DFT results

pyroxene NaGe$_{2}$VO$_{6}$, T = 300 K; r2SCAN+U; frequency at 50% cumulative lattice thermal conductivity: 72 cm^-1; frequency at 90% cumulative lattice thermal conductivity: 209 cm^-1
VO2F (Pnma), at 600 K; r2SCAN+rVV10; frequency at 50% cumulative lattice thermal conductivity: 99 cm^-1; frequency at 90% cumulative lattice thermal conductivity: 666 cm^-1
Cd$_{4}$OS$_{3}$ (Pmn2$_{1}$), T = 300 K; DFT (r2SCAN); frequency at 50% cumulative lattice thermal conductivity: 34 cm^-1; frequency at 90% cumulative lattice thermal conductivity: 89 cm^-1
Ba$_{3}$AlN$_{3}$ (P6$_{3}$/m), T = 600 K; DFT (r2SCAN); frequency at 50% cumulative lattice thermal conductivity: 34 cm^-1; frequency at 90% cumulative lattice thermal conductivity: 201 cm^-1